Simulation summary

Calculations on GeSi₃O₈ (space group Cmmm) with rigid-ion Morse (force field) yield a volume of the unit cell of 206.7 Å³ and a number of formula units Z of 2.

With r2SCAN+D3(BJ), we obtain for Sn₃TaSe₈ (space group P2/m) a volume of the unit cell of 308.5 Å³ and a number of formula units Z of 1.